First-principles data

r2SCAN predicts that MnCo3 (space group Pm-3m, No. 221) has a cell volume of 46.96 Å³ and a number of formula units Z of 1.